Computed values

| Formula | Space group | System | Theory | Result |
|---|---|---|---|---|
| tetragonal BeCdSn2As4 | I-42m | T/K = 300 | r²SCAN+rVV10 | lattice heat conductivity 14 W/(m·K); κL (isotopically pure) 14 W/(m·K); κph with boundary scattering for 100 nm grains 5.4 W/(m·K); phonon thermal diffusivity 9.1 mm²/s; isochoric heat capacity per unit volume 1.53 MJ/(m³ K); heat-capacity-weighted anharmonic linewidth-to-frequency ratio in percent 0.54 |
| tetragonal Ta3Ge | I-4 | - | DFT-r2SCAN | first-neighbor distance r(Ta–Ge) 2.62 Å |
| orthorhombic Sc2W3O12 | - | fluorine-on-oxygen substitution, Wyckoff position 8d at (0.17, 0.36, 0.2) | r²SCAN with HSE06 band edges | ZPL for capture of a valence-band hole (initial charge state 0) 4.24 eV; structural relaxation energy after a defect of charge 0 captures a hole 1.75 eV; average phonon energy for hole capture in charge state 0 60 meV; Huang–Rhys factor (lower bound) for hole capture in the 0 charge state 29.0; ΔEb (classical, nonradiative hole capture, q = 0) 0.88 eV; luminescence band maximum for radiative capture of a hole by the defect with charge 0 2.49 eV |
| trigonal La2Cu6P3 | P31m | neutral lanthanum self-interstitial, calculated in a cell of 33 atoms | DFT-r2SCAN | maximum atomic displacement in the host lattice 0.921 Å |
| tetragonal CoRu2Ga3 | P4/mmm | - | DFT-r2SCAN | 11 component of the elastic stiffness tensor in Voigt notation 297 GPa; 12 component of the elastic stiffness tensor in Voigt notation 145 GPa; 13 component of the elastic stiffness tensor in Voigt notation 151 GPa; 33 component of the elastic stiffness tensor in Voigt notation 316 GPa; 44 component of the elastic stiffness tensor in Voigt notation 115 GPa; 66 component of the elastic stiffness tensor in Voigt notation 123 GPa |
| orthorhombic BiVO4 | - | n-type conduction | HSE06 + SOC | thermopower S with 1e+18 carriers/cm³ at 900 K -825 uV/K; thermopower S with 1e+19 carriers/cm³ at 900 K -627 uV/K; thermopower S with 1e+20 carriers/cm³ at 900 K -428 uV/K; thermopower S with 1e+21 carriers/cm³ at 900 K -230 uV/K |
| hexagonal Ca3RuGa3Ge2 | P-62m | - | DFT-r2SCAN | principal EFG component Vzz at the Ca site 1.21 ×10²¹ V/m²; EFG asymmetry (Ca) 0.66; absolute value of the nuclear quadrupole coupling constant of calcium 1.19 MHz; highest ν_NQR(Ca) 0.244 MHz; principal EFG component Vzz at the Ru site -11.6 ×10²¹ V/m²; EFG asymmetry (Ru) 0.00 |
| tetragonal BaGaSiF | P4/nmm | - | PET-MAD-S 1.6 (machine-learned potential) | lowest ω_opt(Γ) (< 0 if imaginary) 70.46 cm-1 |
| FrVO(PO4) | P212121 | - | r²SCAN+U | volume magnetization μ0M 0.081 T |
| GeSb2O7 | P21212 | - | r²SCAN+rVV10 | density 6.59 g/cm^3; decomposition energy (negative if stable) 27 meV atom⁻¹; E_coh 4.55 eV atom⁻¹ |
| Pd5Si | C2/m | - | DFT-r2SCAN | atomic volume 14.6 Å³ per atom |
| orthorhombic As2O5 | - | T/K = 600 | DFT-r2SCAN | lattice heat conductivity 2.4 W/(m·K); κL (isotopically pure) 2.4 W/(m·K); κph with boundary scattering for 100 nm grains 2.1 W/(m·K); phonon thermal diffusivity 0.79 mm²/s; isochoric heat capacity per unit volume 3.01 MJ/(m³ K); heat-capacity-weighted anharmonic linewidth-to-frequency ratio in percent 4.1 |